DFT results

Calculations on monoclinic yttrium gallium lead germanide Y₃Ga₂PbGe (Cm) with DFT-LDA yield a volume of the conventional unit cell of 314.5 Å³ and a number of formula units Z of 2. Calculations on cubic intermetallic MoAg₆ (Fm3̄m) with DFT (PBEsol) yield a volume of the unit cell (28 atoms) of 520.2 Å³.